{"compound": "amorphous Sn7Se93", "method": "r2SCAN+rVV10", "remark": "a learned potential made the glass; this method failed its lab check; its conductivities tend to be low", "harmonic (Allen-Feldman) thermal conductivity at 600 K [W m⁻¹ K⁻¹]": 0.133}
{"compound": "TiPd5Al", "space_group": "P4/mmm, tetragonal", "method": "r2SCAN", "avg. Im ε_inter for λ from 800 to 2500 nm": 15}
{"compound": "Cu2Te", "space_group": "Cmcm", "system": "sheet, 1 layer", "method": "rVV10", "remark": "doubtful", "cleavage energy [J/m²]": 0.70}
{"compound": "Au4Al2Sn", "space_group": "R-3m, rhombohedral", "method": "r2SCAN", "number of 5p electrons per tin atom in filled states": 2.6, "centre of gravity of the occupied Sn 5p states with respect to the Fermi energy [eV]": -3.49}
{"compound": "Hg2As3P", "space_group": "P212121, orthorhombic", "system": "temperature: 600, bands: hse06, carriers: holes, doping: 19", "method": "AMSET without the carriers' screening of phonons (r2SCAN's bands fitted to HSE06's, with spin-orbit coupling)", "AMSET-calculated hole mobility μh at 600 K [cm²/Vs]": 32, "hole drift mobility along the second-best axis at T = 600 K from AMSET [cm²/Vs]": 25, "Fröhlich scattering fraction for holes in the impurity-free crystal at 600 K [%]": 93, "intrinsic hole–polar-phonon scattering rate at 600 K [per ps]": 93.0, "hole drift mobility μ computed using AMSET at a carrier density of 10¹⁹ cm⁻³ and 600 K [cm²/Vs]": 29, "σ (p = 10¹⁹ cm⁻³, 600 K, AMSET) [S/cm]": 46}
{"compound": "YbPt5", "space_group": "P6/mmm, hexagonal", "method": "r2SCAN", "V/N [Å3/atom]": 17.9}
{"compound": "RuGa3", "space_group": "P42/mnm, tetragonal", "system": "(0 0 1) slab, RuGa-terminated, with Ga beneath, from the bulk band edges", "method": "r2SCAN", "surface ionization energy [eV]": 4.69}
{"compound": "RbOH·H2O", "space_group": "Cmc21, orthorhombic", "system": "Sr dopant on a Rb site, in the growth that favours it most", "method": "r2SCAN with HSE06 band edges", "defect formation energy E^f for a mid-gap Fermi level [eV]": 0.58}
{"compound": "Mg2SnSiP4", "space_group": "I-4, tetragonal", "method": "r2SCAN", "electron DOS mass mde [m_e]": 0.96, "300 K effective density of conduction-band states NC [cm^-3]": 2.4e+19, "energy offset of the second conduction band from the first [eV]": 0.16, "effective mass (holes) [m_e]": 0.76, "m*_DOS,h [m_e]": 1.4, "VB effective density of states at 300 K [cm^-3]": 4.4e+19}
{"compound": "Na3Li3CoCl8", "space_group": "R-3m, rhombohedral", "method": "r2SCAN+U", "formation energy from the elements [eV atom⁻¹]": -1.86}
{"compound": "Sn3CSi12", "space_group": "Fmm2, orthorhombic", "method": "PET-MAD-S 1.6 (machine-learned potential)", "bulk modulus B [GPa]": 82}
{"compound": "CdSb2O6", "space_group": "P-31m, trigonal", "method": "r2SCAN", "total (electronic + ionic) dielectric constant": 10.1}